Simulation summary

According to DFT (r2SCAN), InGa3P3As (R3m, No. 160) has a unit cell volume (hexagonal axes) of 532.4 Å³ and a number of formula units Z of 3.

At the DFT (r2SCAN) level, Ba2Ir3O8 (C2/m, No. 12) shows a unit cell volume of 393.1 Å³, a number of atoms in the cell of 26 and a volume per atom of 15.12 Å³.

According to DFT (r2SCAN), Ga2PAs (P-3m1, No. 164) has a unit cell volume of 288.8 Å³ and a number of formula units Z of 4.

At the MACE-MPA-0 (machine-learned potential) level, ReNiSb (F-43m, No. 216) shows a unit cell volume of 202.8 Å³ and a number of formula units Z of 4.

At the DFT (r2SCAN) level, V3Mo2B6 (Cmmm, No. 65) shows a unit cell volume of 201.3 Å³ and a number of formula units Z of 2.

At the RPBE level, HfO2 (P42/nmc) shows a unit cell volume of 69.96 Å³ and a number of atoms in the cell of 6.

According to r²SCAN+SOC, ScHfIr2 (Immm, No. 71) has a unit cell volume of 135.7 Å³ and a number of formula units Z of 2.

According to r²SCAN+rVV10, TaReS2I2 (Imm2, No. 44) has a unit cell volume (Z = 4) of 563.8 Å³.

According to MACE-MPA-0 (machine-learned potential), CrSi2-type tantalum digermanide has a unit cell volume of 145.8 Å³ and a number of atoms in the cell of 9.

According to DFT (PBE), InAlO3 (R-3c, No. 167) has a unit cell volume (hexagonal axes, 30 atoms) of 308.4 Å³ and a volume per atom of 10.28 Å³.

At the hybrid DFT (HSE06) level, PbZn4S2Se3 (R3m, No. 160) shows a unit cell volume (hexagonal axes) of 734.8 Å³ and a number of formula units Z of 3.

At the rVV10 level, WMoTe4 (Pmma, No. 51) shows a unit cell volume of 319.3 Å³, a number of formula units Z of 2 and a volume per atom of 26.61 Å³.

According to DFT (PBE), Ge3Si (P6_3mc, No. 186) has a unit cell volume of 182.2 Å³ and a number of atoms in the cell of 8.

According to DFT (r2SCAN), Ba2UN3 (Cmme, No. 67) has a unit cell volume (24 atoms) of 511.2 Å³ and a volume per atom of 21.30 Å³.

At the hybrid DFT (HSE06) level, Lu2BiO3F3 (Cm, No. 8) shows a unit cell volume (18 atoms) of 244.6 Å³ and a volume per atom of 13.59 Å³.

At the rSCAN level, LaC2 (lanthanum dicarbide) (Fm-3m, No. 225) shows a unit cell volume (Z = 4) of 214.7 Å³ and a volume per atom of 17.89 Å³.

At the r²SCAN+U+rVV10 level, Cu(HSO4)2 (copper(II) hydrogen sulfate) (P2_1/c, No. 14) shows a unit cell volume (Z = 2) of 285.2 Å³.

According to PET-MAD-S 1.6 (machine-learned potential), Mg2B (P-3m1, No. 164) has a unit cell volume of 94.63 Å³, a number of atoms in the cell of 6 and a volume per atom of 15.77 Å³.

According to DFT (r2SCAN), BaZnAsF (P4/nmm) has a unit cell volume of 171.4 Å³ and a number of atoms in the cell of 8.

According to hybrid DFT (HSE06), LaNiCuSi2 (I-4m2, No. 119) has a unit cell volume of 165.9 Å³ and a number of formula units Z of 2.

According to DFT (r2SCAN), SrGeO2S (Cmcm, No. 63) has a unit cell volume (Z = 4) of 358.0 Å³.

According to PET-OMat-S (machine-learned potential), Ta2V3Mo3 (Pmm2, No. 25) has a unit cell volume of 124.1 Å³, a number of atoms in the cell of 8 and a volume per atom of 15.52 Å³.

According to hybrid DFT (HSE06), wurtzite-stannite Ag2ZnSiS4 has a unit cell volume of 336.6 Å³ and a number of atoms in the cell of 16.

At the DFT (r2SCAN) level, Ga3Al3As3Sb2P (P31m, No. 157) shows a unit cell volume (Z = 1) of 291.1 Å³.